First-principles data

Q: What does DFT (r2SCAN) give for Ir2HfIn in I4/mmm?
A: The quadrupole coupling size (In) is 22.3 MHz and the highest NQR line (In) is 3.71 MHz.

Task: estimate the hybrid DFT (HSE06) result for orthorhombic TaW2TiSi4 in Pmm2, No. 25 (remark: doubtful: it includes the strain energy of another functional's geometry).
Answer: formation energy -0.23 eV/atom

Task: estimate the DFT (r2SCAN) result for tetragonal GaCoTi2 in P4/mmm, No. 123.
Answer: shear modulus 69.6 GPa, Young's modulus 180 GPa, Poisson ratio 0.29, density 6.40 g/cm³, hydrostatic bulk modulus 144 GPa and universal anisotropy index 1.3

Task: estimate the r²SCAN with HSE06's shift result for a-Zr0.92La0.08O1.627N0.222 (remark: a learned potential made the glass).
Answer: calculated Tauc gap 3.98 eV and refractive index at 633 nm 2.284

Task: estimate the r²SCAN+D3(BJ) result for the V_Zr^× defect in tetragonal Ti5ZrC6 in P4/mmm, No. 123 (supercell of 48 atoms).
Answer: density of states within about 0.4 eV of the Fermi level 0.193 states/eV per atom

Task: estimate the r²SCAN + SOC result for tetragonal GaInCo2Fe2Ti2 in P-4m2, No. 115.
Answer: orbital moments (spins along c, Co) 0.048 μB, orbital moments (spins along a, Fe) 0.047 μB and orbital moments (spins along a, Co) 0.049 μB

Q: What does DFT (LDA) give for B19 PdTi (biaxial ε∥ = +1.2%, (100) plane)?
A: The lowest optical phonon at the zone centre (negative if imaginary) is 71.97 cm⁻¹.

Q: What does DFT (r2SCAN) give for Fe5Si3 in Pbam?
A: The resistivity times mean free path along worst axis is 38.7 ×10⁻¹⁶ Ω m².

Task: estimate the DFT (r2SCAN) result for TiFeCoGe in F-43m.
Answer: largest spin moment within a sphere 1.45 μB

Q: What does r²SCAN + SOC give for hexagonal Nb2SrO6 in P63/mcm, No. 193?
A: The valence spin splitting is 0.00 meV, the valence spin splitting coefficient α is 0.00 eV Å, the conduction spin splitting is 0.00 meV and the conduction spin splitting coefficient α is 0.00 eV Å.

Task: estimate the r²SCAN + SOC result for monoclinic Al2Ag2Te3S in C2, No. 5.
Answer: undoped conductivity over relaxation time (best conducting, 900 K) 0.00018 ×10¹⁸ per Ω m s, undoped conductivity over relaxation time (second, 900 K) 0.00017 ×10¹⁸ per Ω m s and undoped conductivity over relaxation time (third, 900 K) 0.00016 ×10¹⁸ per Ω m s

Task: estimate the DFT (r2SCAN) result for orthorhombic Sc4BSe3 in Cmmm, No. 65.
Answer: absorption of a small sphere in water (400 to 700 nm) 16 μm²/μm³ and absorption of a small sphere in water (700 to 1350 nm) 7.3 μm²/μm³